Calculated properties

| crystal | space group | system | measured | method | result |
|---|---|---|---|---|---|
| Nb4In2CN | No. 164 | - | - | DFT-r2SCAN | permittivity at 633 nm (ε1) 5.6; permittivity at 633 nm (ε2) 18 |
| bilayer with MoSSe on top of MoTe2 | - | - | - | r²SCAN+rVV10 with HSE06 band edges | electron barrier from the lower sheet into the upper 0.0651 eV |
| BaSrPd3P3 | No. 71 | - | - | DFT-r2SCAN | formation energy -1.0 eV/atom |
| insoluble anhydrite (calcium sulfate) | - | -0.8% uniaxial deformation along [100] | unstrained CaSO4 (anhydrite, Cmcm): thermal conductivity = 5.1 W/(m K) | DFT-r2SCAN | lowest optical phonon at the zone centre (negative if imaginary) 61.71 cm⁻¹; mean lattice thermal conductivity at 300 K 5.952 W/(m K); mean lattice thermal conductivity at 300 K with a single isotope of each element 6.000 W/(m K) |